- BaC4O4 (I4/mcm): r²SCAN+rVV10 net moment per formula unit 0.00 μB
- HgCr2S4 (Fd-3m, #227): DFT (PBE) net moment 6.00 μB/formula unit
- Ti2VCo (Fm-3m, #225): r2SCAN meta-GGA net magnetic moment 1.8 μB per formula unit
- Ac2CoSi (R3m): optB86b-vdW magnetic moment 0.00 μB per formula unit
- YMoN3 (Pna21, #33): r2SCAN meta-GGA total magnetic moment 0.00 μB/formula unit
- Ti5SnSb2 (I4/mcm): r2SCAN meta-GGA magnetic moment per formula unit 0.55 μB
- CoPd5Si2 (P21/m, #11): r2SCAN meta-GGA (remark: the magnetic order is undecided) magnetic moment per formula unit 1.74 μB
- Fe3CuZn4 (Im-3m, #229): DFT (PBEsol) (remark: not the ground state) total magnetic moment per formula unit 0.00 μB
- Fe7Ga3 (C2/m, #12): DFT (PBEsol) net magnetic moment 15.29 μB/formula unit
- LaZn2PN4 (P3121, #152): HSE06 hybrid DFT magnetic moment 0.00 μB per formula unit
- Rb2SiH6 (Fm-3m, #225): r2SCAN meta-GGA net magnetic moment 0.00 μB/formula unit
- ErPS4 (I41/amd): HISS (remark: another spin order may be lower) total magnetic moment per formula unit 3.0 μB